Computed values

r2SCAN+U+rVV10 gives Fr2MnCl5 (francium manganese chloride) (space group I4mm, no. 107) an effective density of valence states at 300 K of 3.9e+19 per cm³, a distance to the next valence band of its spin of 0.50 eV and a distance to the valence top of the other spin of 0.62 eV.
DFT-r2SCAN predicts that SrZnSbF (space group P4/nmm) has a field gradient Vzz (Sr) of 3.24 ×10²¹ V/m², a field gradient's asymmetry (Sr) of 0.00, a quadrupole coupling size (Sr) of 23.9 MHz, a highest NQR line (Sr) of 3.98 MHz, a field gradient Vzz (Zn) of -1.30 ×10²¹ V/m² and a field gradient's asymmetry (Zn) of 0.00.